DFT results

crystal & space group & theory & result \\
\hline
SrCaN & P2$_1$/m, monoclinic & r2SCAN+rVV10 & Sr-4d N(E$_F$) per eV per Sr atom 0.29; Ca-3d N(E$_F$) per eV per Ca atom 0.14; N-2p N(E$_F$) per eV per N atom 0.099 \\
La$_4$CoCu & P2$_1$/m, monoclinic & DFT-r2SCAN & La-5d N(E$_F$) per eV per La atom 1.05; La-4f N(E$_F$) per eV per La atom 0.10; Co-3d N(E$_F$) per eV per Co atom 0.55; Cu-3d N(E$_F$) per eV per Cu atom 0.071 \\
Sc$_4$HfAl$_2$ & R$\bar{3}$m, rhombohedral & DFT-r2SCAN & Sc-3d N(E$_F$) per eV per Sc atom 1.07; Hf-5d N(E$_F$) per eV per Hf atom 0.95; Al-3p N(E$_F$) per eV per Al atom 0.21 \\
ordered Ti$_2$In$_{0.5}$Al$_{0.5}$ & C2/m, monoclinic & DFT-r2SCAN & Ti-3d N(E$_F$) per eV per Ti atom 0.54; In-5s N(E$_F$) per eV per In atom 0.014; In-5p N(E$_F$) per eV per In atom 0.14; Al-3p N(E$_F$) per eV per Al atom 0.19 \\
LaGaAl$_2$ & Cmcm, orthorhombic & DFT-r2SCAN & La-5d N(E$_F$) per eV per La atom 0.44; La-4f N(E$_F$) per eV per La atom 0.065; Ga-4s N(E$_F$) per eV per Ga atom 0.018; Ga-4p N(E$_F$) per eV per Ga atom 0.16; Al-3p N(E$_F$) per eV per Al atom 0.22 \\
SrSc$_4$Au$_5$ & P4/mmm, tetragonal & DFT-r2SCAN & Sr-4d N(E$_F$) per eV per Sr atom 0.56; Sc-3d N(E$_F$) per eV per Sc atom 0.76; Au-5d N(E$_F$) per eV per Au atom 0.078 \\
Pd4Ag3Sn & I4/mmm & DFT-r2SCAN & Pd-4d N(E$_F$) per eV per Pd atom 0.21; Ag-4d N(E$_F$) per eV per Ag atom 0.053; Sn-5s N(E$_F$) per eV per Sn atom 0.076; Sn-5p N(E$_F$) per eV per Sn atom 0.48 \\
Ag$_6$MnGeS$_8$ & F$\bar{4}$3m, cubic & DFT-r2SCAN & Ag-4d N(E$_F$) per eV per Ag atom 0.27; Mn-3d N(E$_F$) per eV per Mn atom 0.90; Ge-4s N(E$_F$) per eV per Ge atom 0.003; Ge-4p N(E$_F$) per eV per Ge atom 0.019; S-3p N(E$_F$) per eV per S atom 0.59 \\